| Compound | Symmetry | Functional | Result |
|---|---|---|---|
| SrMg2CrH8 | P-3m1 | r2SCAN meta-GGA | states at the Fermi level 0.14 per eV per atom |
| rhombohedral Cu5Ge | R32, No. 155 | r2SCAN meta-GGA | bulk modulus 151 GPa |
| cubic AgIF6 | Fm-3m, No. 225 | SCAN | theoretical band gap 1.71 eV |
| tetragonal Rh2Zn3 | P4/m, No. 83 | r2SCAN meta-GGA | volume 13.5 Å³ per atom |
| TaFeNi | Imma | r2SCAN meta-GGA | states at the Fermi level per eV per atom of its element (Ta 5d) 1.36; states at the Fermi level per eV per atom of its element (Fe 3d) 0.86; states at the Fermi level per eV per atom of its element (Ni 3d) 0.99 |
| monoclinic Zr2Ni | C2/m, No. 12 | r2SCAN meta-GGA | permittivity at 633 nm (ε1) -2.6; permittivity at 633 nm (ε2) 26 |
| monoclinic BaPt2Bi2 | P2_1/m, No. 11 | r2SCAN+rVV10 | states at the Fermi level per eV per atom of its element (Ba 5d) 0.44; states at the Fermi level per eV per atom of its element (Pt 5d) 0.35; states at the Fermi level per eV per atom of its element (Bi 6s) 0.045; states at the Fermi level per eV per atom of its element (Bi 6p) 0.51 |
| hexagonal SrAlSi | P-6m2, No. 187 | r2SCAN meta-GGA | colour CIELAB (L*) 67; colour CIELAB (a*) -6; colour CIELAB (b*) -4; colour CIELAB (C*) 7 |